- TaRuP in Pnma: DFT-r2SCAN mass density 12.42 g/cm³, cohesive energy 6.72 eV per atom, DOS(EF) 0.20 per eV per atom
- PuVB₄ in Cmmm: DFT-PBE mass density 9.31 g/cm³, decomposition energy (negative if stable) -1 meV atom⁻¹, cohesive energy 6.24 eV per atom
- LiCa₄As₂Te in I4/mcm: DFT-PBE mass density 3.33 g/cm³, decomposition energy (negative if stable) 125 meV atom⁻¹, cohesive energy 3.26 eV per atom, DOS(EF) 0.08 per eV per atom
- KLaCrOsO₆ in F4̄3m: DFT-r2SCAN mass density 7.13 g/cm³, cohesive energy 5.56 eV per atom
- tetragonal spinel CdMn₂O₄: r2SCAN+U mass density 5.66 g/cm³, decomposition energy (negative if stable) -22 meV atom⁻¹
- Lu₂MgGa₂ in P4/mbm: DFT-r2SCAN mass density 7.88 g/cm³, decomposition energy (negative if stable) 3 meV atom⁻¹, cohesive energy 3.79 eV per atom, DOS(EF) 0.49 per eV per atom
- ZrP₂ in P6/mmm: DFT-r2SCAN mass density 5.175 g/cm³, mean nearest-neighbour (NN) spacing 2.541 Å, lattice parameter a 4.083 Å, cell parameter along the c axis 3.404 Å, mean distance d_avg of the 3 nearest atoms from the P site 2.357 Å [measured: ZrP2 (phase not stated): density = 5.1 g/cm³ (orthorhombic)]
- AuScS₂ in R3̄m: r2SCAN+rVV10 mass density 5.69 g/cm³